First-principles data

Within PBEsol, InB₃N₂As₂ (Amm2, #38) is found to have a unit cell volume (16 atoms) of 237.3 Å³.
Within r2SCAN, InGa₃Al₂N₆ (Cm, #8) is found to have a unit cell volume (Z = 2) of 280.8 Å³ and a volume per atom of 11.70 Å³.